Computed values

PtSiSb [Pbca] / DFT-r2SCAN / density 9.79 g/cm³ / energy above competing phases -23 meV/atom / cohesive energy 4.82 eV/atom
AsTe2O6F [Pmn21, no. 31] / r2SCAN+D4 / density 4.82 g/cm³ / energy above competing phases 47 meV/atom
CrAlAg2O4 [P-3m1, no. 164] / r2SCAN+U / density 6.49 g/cm³ / energy above competing phases 7 meV/atom
Na2Pt2B [P4/mbm] / DFT-r2SCAN / density 9.29 g/cm³ / energy above competing phases -61 meV/atom / cohesive energy 4.36 eV/atom / states at Fermi level 0.15 per eV per atom
AgOsSc2 [Fm-3m, no. 225] / DFT-r2SCAN / density 9.07 g/cm³ / energy above competing phases 77 meV/atom / cohesive energy 5.15 eV/atom / states at Fermi level 0.58 per eV per atom
GaScCa [I4/mmm, no. 139] / DFT-PBE / density 3.25 g/cm³ / energy above competing phases 70 meV/atom / cohesive energy 3.26 eV/atom / states at Fermi level 0.28 per eV per atom
zircon-type LuPO4 [I41/amd, no. 141] / r2SCAN+rVV10 / density 6.58 g/cm³ / energy above competing phases -196 meV/atom / cohesive energy 6.57 eV/atom [experiment: density 6.53 g/cm³]
Bi3Ni3Ti2K [Imm2, no. 44] / DFT-r2SCAN / density 8.52 g/cm³ / energy above competing phases 238 meV/atom / cohesive energy 3.61 eV/atom
AgMo3 [Pm-3m, no. 221] / DFT-PBEsol / density 10.68 g/cm³ / mean distance to the nearest neighbour 2.791 Å / lattice constant a 3.948 Å / mean distance from the Mo site to its 12 nearest neighbours 2.791 Å
ZnAuMn3 [I4mm, no. 107] / DFT-r2SCAN / density 9.39 g/cm³ / energy above competing phases 41 meV/atom / cohesive energy 3.13 eV/atom / states at Fermi level 0.42 per eV per atom
CrFe2MgO6 [Ima2, no. 46] / DFT-r2SCAN / density 4.43 g/cm³ / energy above competing phases 83 meV/atom / cohesive energy 5.20 eV/atom
Sn2MgLa2 [P4/mbm, no. 127] / DFT-r2SCAN / density 5.90 g/cm³ / energy above competing phases -6 meV/atom / cohesive energy 4.02 eV/atom / states at Fermi level 0.43 per eV per atom
CuLi2N [P63/mmc, no. 194] / r2SCAN+rVV10 / density 3.59 g/cm³ / cohesive energy 3.38 eV/atom / states at Fermi level 0.053 per eV per atom
Mg3P2 [C2/m, no. 12] / DFT-r2SCAN / density 1.99 g/cm³ / energy above competing phases 78 meV/atom / cohesive energy 3.13 eV/atom [experiment: Mg3P2 (anti-Mn2O3 type, Ia-3): density 2.06 g/cm³ (298 K)]
VAgK2S4 [Fddd, no. 70] / r2SCAN+rVV10 / density 2.99 g/cm³ / energy above competing phases -12 meV/atom / cohesive energy 3.89 eV/atom
RhIn4 [Amm2] / DFT-r2SCAN / density 8.09 g/cm³ / energy above competing phases 7 meV/atom / cohesive energy 3.31 eV/atom / states at Fermi level 0.28 per eV per atom
hexagonal LaO3H3 / DFT-r2SCAN / density 4.42 g/cm³ / energy above competing phases -49 meV/atom / cohesive energy 4.87 eV/atom [experiment: density 4453 kg/m³ (hexagonal)]
RaSrHf2O6 [Imm2] / DFT-r2SCAN / density 8.82 g/cm³ / energy above competing phases 25 meV/atom / cohesive energy 6.89 eV/atom
AlReSi [P4/nmm, no. 129] / DFT-r2SCAN / density 9.89 g/cm³ / energy above competing phases -126 meV/atom / cohesive energy 5.79 eV/atom
ScGaN2 [P3m1] / DFT-PBEsol / density 4.633 g/cm³ / mean distance to the nearest neighbour 1.984 Å / lattice constant a 3.359 Å / lattice constant c 5.235 Å / mean distance from the Ga site to its 4 nearest neighbours 1.996 Å
Pd3Ag3O8 [R-3m, no. 166] / DFT-r2SCAN / density 7.41 g/cm³ / energy above competing phases 219 meV/atom / cohesive energy 3.29 eV/atom / states at Fermi level 0.40 per eV per atom
PbCl2-type SnCl2 / r2SCAN+rVV10 / density 4.01 g/cm³ / energy above competing phases -231 meV/atom / cohesive energy 3.25 eV/atom [experiment: density 3.95 g/cm³ (given as specific gravity), cohesive energy 870.6 kJ/mol, or 3.008 eV per atom (enthalpy of atomisation at 298.15 K)]
GaIn2N3 [P-3m1, no. 164] / DFT-PBEsol / density 8.206 g/cm³ / mean distance to the nearest neighbour 2.234 Å / lattice constant a 3.189 Å / lattice constant c 7.842 Å / mean distance from the Ga site to its 6 nearest neighbours 2.176 Å
Al2AgCl7 [Cc, no. 9] / r2SCAN+rVV10 / density 2.60 g/cm³ / energy above competing phases 29 meV/atom / cohesive energy 3.57 eV/atom